DFT results

compound & symmetry & case & functional & remark & formation energy [eV/atom] & lab value \\
\hline
potassium lithium phosphide KLi$_{2}$P & R3m & - & PET-OMat-S (machine-learned potential) & - & -0.55 & - \\
Sn$_{2}$Pb$_{2}$S$_{3}$Se & Pm & - & DFT-PBEsol & - & -0.50 & - \\
CaIn4 & Imma & - & DFT-r2SCAN & - & -0.32 & - \\
La6RhPd5 & Immm & - & DFT-r2SCAN & - & -0.76 & - \\
strontium scandium sulfide SrSc$_{2}$S$_{4}$ & Pnma & - & DFT-r2SCAN & - & -2.31 & - \\
Sn$_{2}$SO$_{5}$ & P-42$_{1}$c & - & SevenNet-0 (machine-learned potential) & - & -1.42 & - \\
MgCd7SeTe7 & Pmm2 & - & SevenNet-0 (machine-learned potential) & - & -0.56 & - \\
Nb2Ir3Ru3 & P-3m1 & - & vdW-DF-C09 & doubtful: it includes the strain energy of another functional's geometry & -0.38 & - \\
intermetallic ZrAgZn$_{4}$ & F-43m & - & MACE-MPA-0 (machine-learned potential) & - & -0.05 & - \\
thallium manganese zirconium fluoride TlMnZrF$_{7}$ & Cmcm & - & r²SCAN+U & - & -3.35 & - \\
Co$_{2}$Mn$_{0.25}$Ta$_{0.75}$Al & Fm-3m & disordered solid solution & DFT-r2SCAN & - & -0.47 & - \\
barium aluminum arsenide BaAl$_{2}$As$_{2}$ & P2$_{1}$/c & - & r²SCAN+rVV10 & - & -0.87 & - \\
Ag2Ge2RuS5 & P1 & - & r²SCAN+rVV10 & - & -0.31 & - \\
intermetallic ZrTaV$_{4}$ & Cm & - & DFT-HSE06 & doubtful: it includes the strain energy of another functional's geometry & -0.01 & - \\
skutterudite cobalt triphosphide & - & - & DFT (LDA) & - & -0.67 & formation enthalpy -65 kcal/mol (298 K) \\
KRbH$_{2}$I$_{4}$ & I422 & - & r²SCAN-L & - & -0.96 & - \\
zirconium tin telluride ZrSnTe & P4/nmm & - & r²SCAN+rVV10 & - & -0.83 & - \\
calcium scandium sulfide CaSc$_{2}$S$_{4}$ & Cmcm & - & DFT-r2SCAN & - & -2.27 & - \\
intermetallic YMg$_{3}$Ga$_{2}$ & Immm & - & DFT-r2SCAN & - & -0.34 & - \\
rubidium nickel bromide Rb$_{2}$NiBr$_{5}$ & I4mm & - & DFT-HSE06 & - & -1.29 & - \\
lithium niobium molybdenum oxide Li$_{2}$NbMoO$_{6}$ & R3 & - & DFT-r2SCAN & - & -2.46 & - \\
yttrium tin silicide Y$_{3}$Sn$_{2}$Si$_{2}$ & C2/m & - & DFT-r2SCAN & - & -0.72 & - \\
intermetallic Y$_{2}$AgZn$_{2}$ & C2/m & - & DFT-r2SCAN & - & -0.34 & - \\
RbTiO(NO3)3 & P21 & - & r²SCAN+rVV10 & - & -1.16 & - \\
C6H10N20O6 & P-1 & - & r²SCAN+rVV10 & - & 0.01 & - \\
Mg2RuPdIn2 & P42/nnm & - & DFT-r2SCAN & - & -0.37 & - \\
Tl2PrSmS4 & P2/m & - & r²SCAN+rVV10 & - & -1.68 & - \\
cesium nickel oxide Cs$_{2}$NiO$_{2}$ & I4/mmm & - & r²SCAN+U & - & -1.26 & - \\
AgCa$_{2}$AtO$_{6}$ & R3 & - & DFT-r2SCAN & - & -1.50 & - \\
Pd3S4 & Fd-3m & - & DFT-r2SCAN & - & -0.33 & - \\
YMn2O5 & Pbam & - & r²SCAN+U & - & -2.67 & - \\
In$_{3}$N$_{2}$As & I4/mmm & - & PET-OMat-S (machine-learned potential) & - & 0.46 & - \\